Hf2Au (space group I4/mmm) was studied in DFT (PBEsol), where its unit cell volume (6 atoms) equals 118.7 Å³ and its volume per atom equals 19.79 Å³. Within DFT (PBEsol), NiCu (space group Pm-3m) is found to have a volume of the unit cell of 21.69 Å³ and a number of formula units Z of 1. Within revTPSS, α-germanium telluride (space group R3m) is found to have a volume of the conventional unit cell (hexagonal axes) of 161.0 Å³ and a number of formula units Z of 3. Within DFT (r2SCAN), La3SmNi4 (space group P3m1) is found to have a unit cell volume of 203.9 Å³ and a number of atoms in the cell of 8.